Simulation summary

Crystal  Space group  Theory  Result
La<sub>3</sub>InAl<sub>8</sub>  R3m, rhombohedral  r2SCAN  cell volume V (hexagonal axes, 36 atoms) 787.0 Å³
ordered In<sub>0.6</sub>Ga<sub>0.2</sub>Al<sub>0.2</sub>P  R3m, rhombohedral  GFN1-xTB (tight binding)  cell volume V (hexagonal axes, 30 atoms) 731.3 Å³; volume per atom 24.38 Å³